| crystal | space group | system | functional | remark | result |
|---|---|---|---|---|---|
| ScTa₂S₆ | C2/m | - | r2SCAN+rVV10 | - | partial DOS of Sc 3d states at EF per eV and Sc atom 0.31; partial DOS of Ta 5d states at EF per eV and Ta atom 0.96; partial DOS of S 3p states at EF per eV and S atom 0.13 |
| Ba₄Te₃ | R3̄m | - | DFT-r2SCAN | - | net magnetic moment μ 0.00 μB per atom |
| ZrRh₃B | Pm3̄m | - | DFT-r2SCAN | - | real part of the dielectric function at 633 nm 12; imaginary relative permittivity (2nk) at 633 nm 16 |
| Sr3Pt2Sn3 | C2/m | - | DFT-r2SCAN | - | N(EF) including spin-orbit coupling 0.49 per eV per atom |
| Cr7NiMo8B8 | Cm | - | DFT-HSE06 | doubtful: it includes the strain energy of another functional's geometry | ΔHf 0.03 eV/atom |
| K₃NaNb₄O₁₂ | Im3̄m | (111) biaxial strain, ε∥ = -3.6%, ε⊥ = 0 | DFT-PBEsol | doubtful | orientationally averaged effective hole mass (harmonic average) 1.419 mₑ |
| (111)-oriented L12 TiZn₃ surface | - | - | the study of adsorption in HSE06 (starting from r2SCAN's structures) | - | H adsorption energy (HSE06) -0.37 eV |
| LiF (001) (rock salt type)–Pt (001) interface | - | - | r2SCAN+rVV10 | - | interfacial spacing d 2.85 Å |
| amorphous Al63Si32B5 oxynitride with 33% N | - | - | r2SCAN+rVV10 | a learned potential made the glass | mass per unit volume 2.966 g cm⁻³; E 156.481 GPa; average cation coordination number 4.165; mean bond length ⟨d⟩ 1.775 Å; formation energy -2.407 eV/atom |
| CsMoCl6 | R3m | - | r2SCAN+U+rVV10 | - | Curie temperature 9.8 K; MFA critical temperature Tc 13 K; Curie–Weiss temperature 13 K; magnon bandwidth 10 meV; spin-wave stiffness constant D 51 meV Å²; exchange stiffness A 0.08 pJ/m |
| Hg₂Zn₂S₃Te | P3m1 | - | DFT-HSE06 | doubtful: the run may have ended in a false, metastable or unconverged electronic or spin state | calculated VBM–CBM gap 0.17 eV |
| Heusler LiNi₂Ge | - | Pt_Ni, 1/16 substitution | DFT-r2SCAN | - | unit-cell edge length a 5.648 Å; mean dopant–neighbour distance over the 8 closest atoms 2.512 Å; relative change in volume per atom 1.713 % |